Calculations on In4Cs2O7 in P-31m, no. 162 with Meep, on r2SCAN+rVV10 with the gap of HSE06 yield an efficiency of a flat lens's zone at 633 nm of 26.2 %.